DFT (LDA) predicts that Ag₅Sn (space group R32, no. 155) has a conventional cell volume (hexagonal axes, 18 atoms) of 305.6 Å³.

DFT-r2SCAN gives lanthanum monoiodide (space group P6₃/mmc, no. 194) a conventional cell volume of 134.2 Å³ and a number of formula units Z of 2.

GFN1-xTB (tight binding) predicts that Ge₃Si (space group R3m, no. 160) has a conventional cell volume (hexagonal axes) of 284.9 Å³ and a number of formula units Z of 3.

DFT-PBEsol gives Th₄N₄BrF₃ (space group I4mm, no. 107) a conventional cell volume (Z = 2) of 416.2 Å³ and a volume per atom of 17.34 Å³.